r2SCAN+rVV10 gives Cu2MnGaTe4 (space group I-42m) (at T = 300 K) (remark: metallic, and in good metals electrons carry most of the heat; the lattice part leaves out scattering by electrons, so may be too high) a phonon thermal conductivity along the a axis of 7.5 W m-1 K-1, a phonon thermal conductivity along b of 7.5 W m-1 K-1 and a κ_lat (c axis) of 7.3 W m-1 K-1. r²SCAN predicts that Sc5Bi2As2 (space group Cmce) has an intraband plasma frequency of 1.57 eV, a square root of the mean-square Fermi velocity of 1.90 ×10⁵ m/s, a figure of merit ρ_0λ of 40.4 ×10⁻¹⁶ Ω m², a smallest intraband plasma frequency of 1.42 eV, a max. plasma freq. of 1.67 eV and a product of resistivity and electron mean free path along the most favourable axis of 37.3 ×10⁻¹⁶ Ω m². r2SCAN+rVV10 predicts that amorphous Sn0.55In0.39W0.06O1.865 (remark: a learned potential made the glass; this method failed its lab check; its conductivities tend to be low) has a κ_AF(100 K) of 0.420 W m-1 K-1, a κ_AF(150 K) of 0.551 W m-1 K-1, a κ_AF(200 K) of 0.641 W m-1 K-1, a κ_AF(250 K) of 0.704 W m-1 K-1, a κ_AF(400 K) of 0.802 W m-1 K-1 and a κ_AF(500 K) of 0.832 W m-1 K-1. GGA-PBEsol predicts that a neutral Cu vacancy in CsCu4Se3 (space group P4/mmm) (supercell of 32 atoms) has an average DOS within approximately ±0.4 eV of the Fermi level of 0.538 states/eV per atom. r2SCAN+rVV10 predicts that TlLaSiS4 (space group P21) has an energy above the convex hull of 0.0 meV atom⁻¹, a cohesive energy of 4.81 eV per atom, a crystallographic density D_x of 4.67 g/cm^3 and a formation energy with SOC of -1.398 eV per atom. r²SCAN predicts that AcMgOsO6 (space group P312) has an electric field gradient (EFG) V_zz at oxygen nuclei of -5.04 ×10²¹ V/m², an oxygen electric field gradient (EFG) asymmetry parameter of 0.86, a magnitude of the O quadrupole coupling constant of 3.12 MHz and a highest nuclear quadrupole resonance frequency of oxygen of 0.844 MHz. r2SCAN+rVV10 gives Sr5Cd2Sb5F (space group Cmcm) an electric field gradient (EFG) V_zz at cadmium nuclei of 4.17 ×10²¹ V/m², a cadmium electric field gradient (EFG) asymmetry parameter of 0.45, an electric field gradient (EFG) V_zz at fluorine nuclei of 1.38 ×10²¹ V/m² and a fluorine electric field gradient (EFG) asymmetry parameter of 0.17. HSE06+D3 gives C18H16N2O4 (space group P-1) (-3% biaxial strain in the (100) plane) a calculated E_g (direct) of 3.635 eV and a hole effective mass (harmonic mean over directions) of 3.704 m_0. r2SCAN+rVV10 gives NiCrTe2 (space group P21/c) a formation energy of -0.26 eV per atom. GGA-PBEsol gives HfSiC2 (space group P63mc) (remark: doubtful) an ε_s of 16.8. MACE-MPA-0 (machine-learned potential) predicts that ordered Mg0.5Cd0.5Co (space group P4/mmm) (remark: not the ground state) has a V/N of 14.9 Å^3/atom. r²SCAN predicts that MgAlH5 (space group C222_1) has a crystallographic density D_x of 1.50 g/cm^3, an energy relative to competing phases of 9 meV atom⁻¹ and a cohesive energy of 2.57 eV per atom. SG4 predicts that CoSi (space group Pnma) (+1.2% biaxial strain in the (001) plane) has a V/N of 11.4 Å^3/atom. r2SCAN+rVV10 shifted to the HSE06 gap predicts that Rb2CuCl4 (rubidium tetrachlorocuprate) (space group P4/mmm) has a direct optical absorption onset E_onset at 1 μm⁻¹ of 3.00 eV, a calculated blueshift of the absorption onset from the bandgap of 0.04 eV, a direct optical absorption onset E_onset at 10 μm⁻¹ of 3.00 eV, a 589 nm absorption coefficient due to k-conserving transitions of 0.00 per μm and a photovoltaic efficiency limit of a 0.5 μm film from direct optical transitions of 1.7 %. r²SCAN predicts that Mg2HgCd2S5 (space group I-4m2) (P = 1.5 GPa) has a lowest ω_opt(Γ) (< 0 if imaginary) of 22.67 cm-1, a mean high-frequency relative permittivity of 5.200 and a directionally averaged long-wavelength refractive index of 2.280. r²SCAN predicts that Zn2RhF8 (space group C2/m) has a J_s of 0.089 T. r2SCAN+rVV10 with HSE06 band edges gives orthorhombic Sr3GeO (010) deposited on tetragonal SrO2 (001) a valence band offset (Sr3GeO relative to SrO2) of 3.97 eV and a conduction band offset (Sr3GeO relative to SrO2) of -0.0796 eV. r²SCAN gives SrMg2Zn2Ga2 (space group R-3m) a bulk resistivity times mean free path along the axis where the product is largest of 35.4 ×10⁻¹⁶ Ω m². r2SCAN+rVV10 with HSE06 band edges predicts that a Se-on-S antisite in ordered BaSe0.25S0.75 (space group Cmmm) (at (0.25, 0.25, 0) on a 4e lattice site) has a (+1/0) charge transition level above the VBM of 0.22 eV and a (+1/0) charge transition level below the CBM of 2.77 eV. r²SCAN predicts that Cu2ScO4 (space group C2/c) has an elastic stiffness constant C46 of -5.7 GPa. r²SCAN gives YMo2Al4 (space group I4/mmm) an intraband plasma frequency of 3.53 eV, a square root of the mean-square Fermi velocity of 4.34 ×10⁵ m/s, a figure of merit ρ_0λ of 18.2 ×10⁻¹⁶ Ω m², a smallest intraband plasma frequency of 3.32 eV, a max. plasma freq. of 3.63 eV and a product of resistivity and electron mean free path along the most favourable axis of 16.3 ×10⁻¹⁶ Ω m². r2SCAN with HSE06 band edges gives a Zn vacancy in ordered Mg0.25Zn0.75S (space group I-42m) (4d site at (0, 0.5, 0.25)) a ZPL of the conduction-band-to-defect transition (initial charge state -1) of 1.99 eV, a lattice relaxation energy for electron capture by the -1 charge state of 0.50 eV, a mean phonon energy E_ph for capture of an electron by the -1 charge state of 28 meV, a Huang–Rhys factor S (lower bound, electron capture, q = -1) of 17.6, a classical barrier for electron capture by multiphonon emission at a center of charge -1 of 1.10 eV and a vertical emission energy for radiative electron capture by the -1 state of 1.49 eV. r²SCAN gives Ca2RhVO6 (space group P2_1/c) a number of electrons in occupied 4d states per Rh atom of 7.2, a Rh 4d-band center vs. VBM (occupied states) of -2.84 eV, a number of electrons in occupied 3d states per V atom of 2.9, a V 3d-band center vs. VBM (occupied states) of -4.70 eV, a number of electrons in occupied 2p states per O atom of 5.0 and an O 2p-band center vs. VBM (occupied states) of -3.69 eV. r²SCAN gives PdPtAgAl (space group P4mm) a formation energy of -0.66 eV per atom.